According to rev-vdW-DF2, Si substituting for Sn in YRh5SnP2 (P4/mmm) (1 in 4) (remark: doubtful: it includes the strain energy of another functional's geometry) has a ΔE_sub of -0.22 eV.
According to r2SCAN, In3SbTe2 (Immm) has a wavenumber of the lowest-lying optical phonon at the Brillouin zone centre (negative if imaginary) of 49.27 cm^-1.
According to HSE06, on r²SCAN's cells, N4SrTa2 (Cmcm) has a pressure coefficient of the HSE06 band gap of -17.6 meV per GPa and a volume deformation potential aV of the HSE06 bandgap of 3.66 eV.
According to r2SCAN, Ga3Pd4Sr2 (Cmce) has a DOS at EF of 0.40 per eV per atom.
At the r²SCAN+rVV10 level, tetragonal CdAs2(110) with an orthorhombic Li2PdO2(001) overlayer shows an ideal work of separation of 0.803 J m-2, a smallest cross-interface atomic separation of 2.26 Å and an interface dipole Δ of -0.671 eV.
At the r2SCAN level, Cu2Si (C2/m) shows a minimum copper–silicon bond distance d_min of 2.44 Å.
At the r²SCAN+U level, CoTi2O5 (Cmcm) shows a hole effective mass along the b axis of 1.8 m₀, a hole effective mass along the a axis of 2.8 m₀ and a c-axis hole effective mass of 5.5 m₀.
According to r2SCAN, Au3BiSn (P21/c) has a volume of 23.0 Å^3/atom.
According to r²SCAN+rVV10, ordered La3GeSe0.5S1.5 (C2/m) has a main component Vzz of the EFG tensor at Ge of -0.61 ×10²¹ V/m², a (Vxx − Vyy)/Vzz at the Ge site of 0.74, an abs(CQ) for Ge of 2.88 MHz, a maximum germanium nuclear quadrupole resonance (NQR) frequency of 0.457 MHz, a main component Vzz of the EFG tensor at Se of -2.64 ×10²¹ V/m² and a (Vxx − Vyy)/Vzz at the Se site of 0.63.
According to r2SCAN, F7K3La (Cm) has a net magnetization of 0.056 T and a P(EF) of -100 %.
At the HSE06+D3(BJ) level, ordered ScInSe2.5S0.5 (Cm) (at the lattice parameters of Y2In2Se5S) shows a computed direct band gap of 1.387 eV.
At the r²SCAN+rVV10 level, Ge25In13Se62 glass (remark: a learned potential made the glass; this method failed its lab check; its conductivities tend to be low) shows an Allen-Feldman thermal conductivity at 300 K of 0.176 W m-1 K-1 and a coefficient of thermal diffusivity at 300 K of 0.127 mm²/s.